Calculated properties

r2SCAN meta-GGA predicts that the (110) surface of Ga3Nd5 (I4/mcm, tetragonal) (a half layer of Ga termination above 2 Nd and, on the other side, a half layer of Ga termination above Nd4Ga2) has an averaged surface energy E_surf of 1.09 J/m2 and a directionally averaged mean tensile surface stress f of 0.7 N/m. r2SCAN meta-GGA gives the (0001) surface of Mg2NiCu3 (R-3m) (ending in 3 Cu over Mg and, on the other side, ending in Mg over Ni) an averaged surface energy E_surf of 1.51 J/m2 and a directionally averaged mean tensile surface stress f of 0.1 N/m. r2SCAN meta-GGA gives the (10-11) surface of Ag7ZnF12 (R-3) (ending in Ag over F and, on the other side, ending in F over F and AgF) an averaged surface energy E_surf of 0.25 J/m2 and a directionally averaged mean tensile surface stress f of 0.0 N/m. r2SCAN meta-GGA gives the (0001) surface of PdTi2C (P63/mmc, hexagonal) (Ti termination above C and, on the other side, Pd termination above Ti) an averaged surface energy E_surf of 1.76 J/m2 and a directionally averaged mean tensile surface stress f of 1.0 N/m. r2SCAN meta-GGA predicts that the (111) surface of Zn2MgLa (Fm-3m, cubic) (a half layer of Zn termination above La and, on the other side, a half layer of Zn termination above Mg) has an averaged surface energy E_surf of 1.07 J/m2 and a directionally averaged mean tensile surface stress f of 1.2 N/m. r2SCAN meta-GGA gives the (001) surface of Ga4Ca (I4/mmm, tetragonal) (Ca termination above Ga and, on the other side, Ga termination above 2 Ga) an averaged surface energy E_surf of 0.95 J/m2 and a directionally averaged mean tensile surface stress f of -0.3 N/m. r2SCAN meta-GGA gives the (10-11) surface of MgZn2-type Os2Er (Os termination above ErOs and, on the other side, ErOs termination above Er) an averaged surface energy E_surf of 2.42 J/m2 and a directionally averaged mean tensile surface stress f of 3.0 N/m. r2SCAN meta-GGA gives the (101) surface of SrNiGe3 (I4mm) (ending in Sr over Ge and Ni and, on the other side, ending in Ge over Ge and Ni) an averaged surface energy E_surf of 0.99 J/m2 and a directionally averaged mean tensile surface stress f of 1.5 N/m. r2SCAN meta-GGA gives the (100) surface of Ga8FeTb2 (P4/mmm, tetragonal) (5 Ga termination above Tb2FeGa3 and, on the other side, Tb2FeGa3 termination above 5 Ga) an averaged surface energy E_surf of 1.06 J/m2 and a directionally averaged mean tensile surface stress f of 1.5 N/m. r2SCAN meta-GGA predicts that the (100) surface of L21 AlTiPd2 (TiAl termination above 2 Pd and, on the other side, 2 Pd termination above TiAl) has an averaged surface energy E_surf of 2.03 J/m2 and a directionally averaged mean tensile surface stress f of 2.8 N/m. r2SCAN meta-GGA predicts that the (110) surface of Ag3P11 (Cm, monoclinic) (Ag termination above P and, on the other side, P termination above P and Ag) has an averaged surface energy E_surf of 0.59 J/m2 and a directionally averaged mean tensile surface stress f of -0.2 N/m. r2SCAN+rVV10 gives the (001) surface of SnCdAg2Te2Se2 (Fmm2, orthorhombic) (a half layer of Ag termination above 2 Se and, on the other side, a half layer of Ag termination above 2 Te) an averaged surface energy E_surf of 0.33 J/m2 and a directionally averaged mean tensile surface stress f of 0.1 N/m.